[r²SCAN+rVV10] W(110) on Pd2Si(11−21) (Fe2P structure): interfacial work of separation = 4.04 J m-2, work of adhesion (capped at twice the metal surface energy) = 4.04 J m-2, equilibrium contact angle = 88 degrees, interfacial separation = 1.96 Å
[DFT (r2SCAN)] cubic LiY₂Os in No. 225: average net Bader charge per Li atom = 0.81 e, average net Bader charge per Y atom = 1.30 e, average net Bader charge per Os atom = -3.42 e
[DFT (r2SCAN)] orthorhombic SrInAl in No. 46: interband ε_2 averaged over 800–2500 nm = 27
[rSCAN] Sc2AlSe in R3m: electronic density of states near the Fermi level (within about 0.2 eV) = 0.612 states/eV per atom, Fermi velocity averaged over the Fermi surface = 3.153 10⁵ m/s
[DFT (r2SCAN)] tetragonal NiRhSn₄ in No. 123: heat of formation = -0.28 eV per atom
[DFT (r2SCAN)] CuSc3O6 in Cmmm: mean atomic volume = 11.4 Å^3/atom
[r²SCAN+rVV10] monoclinic C₂₀H₁₂B₂Br₂ in No. 14: C 2p electron count per atom (filled states) = 3.1, H 1s electron count per atom (filled states) = 0.7, barycentre of the filled part of the H 1s band referenced to the valence band edge E_v = -5.83 eV, B 2p electron count per atom (filled states) = 2.0, Br 4p electron count per atom (filled states) = 5.2, barycentre of the filled part of the Br 4p band referenced to the valence band edge E_v = -2.35 eV
[r²SCAN+U] orthorhombic Ca₃Co₂O₇ in No. 36: elastic constant C11 = 264 GPa, elastic constant C12 = 126 GPa, elastic constant C13 = 114 GPa, elastic constant C22 = 196 GPa, elastic constant C23 = 111 GPa, elastic constant C33 = 201 GPa
[r²SCAN+rVV10] non-crystalline Zn₀.₆₆Ga₀.₁₇Ge₀.₁₇O₁.₂₆ (remark: a learned potential made the glass; this method failed its lab check; its conductivities tend to be low): κ_AF at 600 K = 0.850 W/m-K
[r²SCAN+rVV10] orthorhombic MgBeS₂ in No. 31: heat of formation = -1.39 eV per atom
[DFT (r2SCAN)] monoclinic K₄Sn₄As₂SbP in No. 8: average distance from Sn to its 3 nearest neighbors = 2.755 Å
[r²SCAN+rVV10] rhombohedral Rb₃U₃NpS₈ in No. 166: plasma energy ħω_p = 1.33 eV, Fermi velocity v_F (rms) = 2.94 ×10⁵ m/s, ρλ = 82.7 ×10⁻¹⁶ Ω m², lowest Drude plasma frequency = 0.10 eV, largest intraband plasma frequency = 1.62 eV, ρ_0λ along the best axis = 55.3 ×10⁻¹⁶ Ω m²